Q: What does r2SCAN+rVV10 give for a film of AgInS2(110) on CuGaSe2(110)?
A: The work of separation is 1.17 J/m², the shortest distance across is 2.26 Å and the interface dipole is 0.129 eV.

Task: estimate the DFT (r2SCAN) result for cubic Zr3NbN (Pm-3m).
Answer: states at the Fermi level per eV per atom of its element (Zr 4d) 0.48, states at the Fermi level per eV per atom of its element (Nb 4d) 0.94 and states at the Fermi level per eV per atom of its element (N 2p) 0.031

Task: estimate the DFT (r2SCAN) result for monoclinic La2Al2Ge2C (C2/m).
Answer: absorption of a small sphere in water (400 to 700 nm) 9.4 μm²/μm³ and absorption of a small sphere in water (700 to 1350 nm) 3.1 μm²/μm³

Task: estimate the WC result for tetragonal dinickel boride (I4/mcm) (-1.2% axial strain in the [001] direction).
Answer: density of states within about 0.2 eV of the Fermi level 0.621 states/eV per atom